DFT results

trigonal Cs3I2Cl (P-3m1) / r2SCAN+rVV10 / in-plane (ab) electron effective mass: 0.39 mₑ / electron effective mass along c: 0.36 mₑ
monoclinic Sn2VCl6 (P21/c) / r2SCAN+U+rVV10 / electron effective mass along c: 0.30 mₑ / effective electron mass along a*: 2.3 mₑ / effective electron mass in the b direction: 3.3 mₑ